We ran PET-OMAD-S (machine-learned potential) on wurtzite magnesium sulfide in #186 and found that its elastic constant C44 is 16.11 GPa, its Poisson's ratio (Hill average) is 0.373, its longitudinal speed of sound in a polycrystal is 6.057 km/s, its transverse speed of sound in a polycrystal is 2.724 km/s and its elastic Debye temperature is 323.9 K. We ran B3LYP on Zr₂TiGeO₈ in #8 (at a pressure of 5 GPa) and found that its computed smallest direct gap is 5.495 eV. We ran r2SCAN+rVV10 on Cs₂Sn₂O₃ in #139 (ISPIN = 1) and found that its computed band gap is 2.03 eV. We ran r2SCAN on LuTiNbO₆ in #146 and found that its formation energy is -3.33 eV/atom. When WIr₂Cu in #123 is calculated with PBEsol, the lowest optical phonon at the zone centre (negative if imaginary) is 105.6 cm⁻¹, the resistivity from phonons at 300 K (in the basal plane) is 10.98 μΩ cm, the resistivity from phonons at 300 K (along c) is 17.88 μΩ cm, the electron-phonon coupling constant λ is 0.541 and the electrons' mean free path at 300 K is 5.210 nm. When Sr₂Pd in #62 is calculated with r2SCAN, the volume is 32.7 Å³/atom. We ran r2SCAN on PbPdF₆ in #148 and found that its largest atomic moment is 1.38 μB, its magnetisation is 0.00 T and its lead of parallel spins over the best other order is -17 meV per magnetic atom. When Li₁₄P₂O₃N₆ in #147 is calculated with r2SCAN+rVV10, the density is 2.23 g/cm³, the energy above competing phases is -8 meV/atom and the cohesive energy is 4.00 eV/atom. We ran PBE on rutile tin dioxide and found that its computed smallest direct gap is 1.003 eV. When it is measured, the band gap is 3.6 eV (bulk). When Al₂TeS₂ in #36 is calculated with r2SCAN+rVV10, the magnetic moment is 0.00 μB/atom. When ScCrF₆ in #148 is calculated with r2SCAN+U, the computed least direct gap is 4.06 eV. When NiAs-type nickel antimonide (at a pressure of 20 GPa) is calculated with PBEsol, the lowest optical phonon at the zone centre (negative if imaginary) is 175.0 cm⁻¹, the resistivity from phonons at 300 K (in the basal plane) is 5.261 μΩ cm, the resistivity from phonons at 300 K (along c) is 7.032 μΩ cm, the electron-phonon coupling constant λ is 0.223 and the electrons' mean free path at 300 K is 17.89 nm.